DFT results

1. Ba2ZnWO6 in Fm-3m: r2SCAN slope of Eg(T) at T = 300 K -0.53 meV/K, zero-point renormalization of the band gap -469 meV, band gap renormalization at 300 K -544 meV, temperature-induced bandgap shift from 0 K to 300 K -75 meV, mean ε∞ 4.60